At the r²SCAN+rVV10 level, orthorhombic yttrium magnesium indium selenide YMgInSe$_{3}$ (space group Cmcm) shows an average Bader charge of Y of 1.95 e, an average Bader charge of Mg of 1.63 e, an average Bader charge of In of 0.66 e and an average Bader charge of Se of -1.41 e.
At the r2SCAN level, orthorhombic MgMn$_{5}$Rh$_{6}$ intermetallic (space group Immm) shows an average Bader charge of Mg of 1.60 e, an average Bader charge of Mn of 0.80 e and an average Bader charge of Rh of -0.93 e.
According to r2SCAN, orthorhombic MgAg$_{6}$Zn$_{5}$ intermetallic (space group Cmmm) has an average Bader charge of Mg of 1.59 e, an average Bader charge of Ag of -0.47 e and an average Bader charge of Zn of 0.25 e.
At the r²SCAN+rVV10 level, monoclinic C$_{10}$H$_{18}$N$_{2}$O$_{8}$Zn (space group P2$_{1}$/c) shows an average Bader charge of N of -1.31 e, an average Bader charge of H of 0.20 e, an average Bader charge of Zn of 1.45 e, an average Bader charge of C of 0.77 e and an average Bader charge of O of -1.26 e.